Computed values

Within MACE-MPA-0 (machine-learned potential), Be2Ge2PSbAs2 (space group P1) is found to have a conventional cell volume of 332.2 Å³ and a number of formula units Z of 2.